Simulation summary

Formula & Symmetry & Theory & Remark & Ratio of bulk to shear moduli (K/G) & Speed of longitudinal sound waves [km s⁻¹] & Transverse sound velocity [km s⁻¹] & Average sound speed v$_{avg}$ [km s⁻¹] & T$_{Debye}$ [K] & κ$_{ph}$,min [W m-1 K-1] \\
\hline
rhombohedral Sc$_8$CTe$_3$Se$_3$ & R$\bar{3}$m, #166 & r2SCAN meta-GGA & metallic, and in good metals electrons carry most of the heat & 1.53 & 5.06 & 2.99 & 3.31 & 345 & 0.75 \\
half-Heusler SnPdHf & - & r2SCAN meta-GGA & - & 2.09 & 4.57 & 2.47 & 2.76 & 297 & 0.69 \\
orthorhombic AuPd$_2$Ca$_3$ & Cmmm, #65 & r2SCAN meta-GGA & metallic, and in good metals electrons carry most of the heat & 2.21 & 3.80 & 2.02 & 2.26 & 239 & 0.55 \\
Y8P3S4 & C2/m & r2SCAN meta-GGA & metallic, and in good metals electrons carry most of the heat & 1.53 & 6.07 & 3.58 & 3.97 & 416 & 0.91 \\